| compound | symmetry | case | functional | result |
|---|---|---|---|---|
| ZrW2O8 | P213 | interstitial Ca | the study of a defect (r²SCAN, against HSE06's band edges) | defect's formation energy in mid-gap, under the growth that favours it 0.39 eV; interstitial's formation energy in mid-gap, from its element -5.32 eV |
| SrTi3O7 | P21/m | interstitial H | the study of a defect (r²SCAN, against HSE06's band edges, with one trapped carrier's self-interaction removed) | defect's formation energy in mid-gap, under the growth that favours it -0.20 eV |
| BaSrO2 | R-3m | N on O's site | the study of a defect (r²SCAN, against HSE06's band edges) | defect's formation energy in mid-gap, under the growth that favours it 1.29 eV |
| ZnAl$_8$As$_6$Se$_4$ | C222 | Be substituting for Al | the study of a defect (r²SCAN+rVV10, against HSE06's band edges, with one trapped carrier's self-interaction removed) | defect's formation energy in mid-gap, under the growth that favours it 0.66 eV |
| HgCd2S3 | Cc | P on S's site | the study of a defect (r²SCAN+rVV10, against HSE06's band edges) | defect's formation energy in mid-gap, under the growth that favours it 1.62 eV |
| In$_4$As$_3$P | Pmm2 | Cu substituting for In | the study of a defect (r²SCAN+rVV10, against HSE06's band edges) | defect's formation energy in mid-gap, under the growth that favours it 1.54 eV; defect's formation energy in mid-gap on its cheapest site, under the growth that favours it 1.54 eV |
| Cu$_2$CdSnSe$_2$S$_2$ | C2 | Cl at an interstitial site | the study of a defect (r²SCAN, against HSE06's band edges) | defect's formation energy in mid-gap, under the growth that favours it 2.68 eV; interstitial's formation energy in mid-gap, from its element 1.20 eV |
| zinc silicon nitride | P$\bar{4}$m2 | Ag at an interstitial site | the study of a defect (r²SCAN, against HSE06's band edges) | defect's formation energy in mid-gap, under the growth that favours it 7.67 eV; mid-gap cost of interstitial Ag from its element 7.48 eV |